Calculated properties

- GeO2 [Pna21]: MACE-MPA-0 (machine-learned potential) unit cell volume (Z = 4) 200.5 Å³
- AlGaInSb3 [Cm]: SOGGA unit cell volume (24 atoms) 729.7 Å³
- NbO4Y [P21]: MACE-MPA-0 (machine-learned potential) unit cell volume (12 atoms) 150.4 Å³
- Au2Ho [I4/mmm]: LAK unit cell volume 131.0 Å³, number of formula units Z 2, volume per atom 21.84 Å³
- InO4Ta [I41md]: r²SCAN unit cell volume (Z = 4) 295.4 Å³
- MgNb2N4 [P4122]: r²SCAN unit cell volume (Z = 4) 334.0 Å³
- P5Sc4V [Immm]: PBEsol unit cell volume 342.6 Å³, number of atoms in the cell 20, volume per atom 17.13 Å³
- Fe3O12Sc4V [P-1]: PBEsol (remark: doubtful) unit cell volume 185.8 Å³, number of formula units Z 1
- SrHfO3 [R-3c]: r2SCAN0 unit cell volume (hexagonal axes) 406.5 Å³, number of atoms in the cell 30
- BN4Sc3 [P3m1]: r²SCAN unit cell volume (8 atoms) 101.0 Å³, volume per atom 12.63 Å³
- BeCd4S4Se [R3m]: r²SCAN unit cell volume (hexagonal axes) 715.4 Å³, number of atoms in the cell 30
- B3Ru2 [P63/mmc]: PBEsol unit cell volume (Z = 2) 92.31 Å³
- RaCaSeTe [R3m]: PBEsol unit cell volume (hexagonal axes, Z = 3) 414.4 Å³
- Sb2Se3 [Pnma]: SevenNet-l3i5+D3(BJ) (machine-learned potential) unit cell volume (20 atoms) 528.2 Å³, volume per atom 26.41 Å³
- YZn5 [P6/mmm]: PBE unit cell volume (Z = 1) 103.2 Å³
- BMg3N3 [P4/mmm]: r²SCAN unit cell volume (Z = 1) 74.62 Å³, volume per atom 10.66 Å³
- rock salt OSr: r2SCAN+D3(BJ) unit cell volume 135.7 Å³, number of formula units Z 4, volume per atom 16.97 Å³
- CdMgO6Zn4 [Cm]: r²SCAN unit cell volume (24 atoms) 299.2 Å³
- Ba4CrO12Ta3 [Im-3m]: r2SCAN+U unit cell volume (Z = 2) 537.6 Å³
- Ge2MgSc [P4/mmm]: HSE06 unit cell volume (Z = 1) 74.01 Å³, volume per atom 18.50 Å³
- Sc3Ni2Hg [P4/mmm]: BEEF-vdW unit cell volume 108.4 Å³, number of atoms in the cell 6
- CuGaSTe [Cc]: PBEsol unit cell volume 354.3 Å³, number of atoms in the cell 16
- LaNi2Sb2 [I4/mmm]: PBEsol unit cell volume 200.3 Å³, number of formula units Z 2, volume per atom 20.03 Å³
- LuS2 [C2/m]: PBEsol unit cell volume 250.6 Å³, number of formula units Z 4
- CdHg4Te5 [Imm2]: Stillinger-Weber (force field) unit cell volume (20 atoms) 675.1 Å³
- CoAg2Cu2 [R3m]: r²SCAN unit cell volume (hexagonal axes) 208.9 Å³, number of atoms in the cell 15
- CsRbCo2F8 [P4/nmm]: PBE+U unit cell volume 394.6 Å³, number of atoms in the cell 24, volume per atom 16.44 Å³
- cubic NiP2 [Pa-3]: r²SCAN unit cell volume (Z = 4) 160.6 Å³
- GaNaSeTe [P-6m2]: r2SCAN+D3(BJ) unit cell volume (8 atoms) 248.8 Å³
- NiO9Se3 [Cc]: r2SCAN+U unit cell volume 745.7 Å³, number of atoms in the cell 52, volume per atom 14.34 Å³
- Ge-I: LDA unit cell volume (8 atoms) 182.4 Å³
- Cd3Mg3S4Se8Zn6 [Cm]: PBEsol unit cell volume 1131 Å³, number of formula units Z 2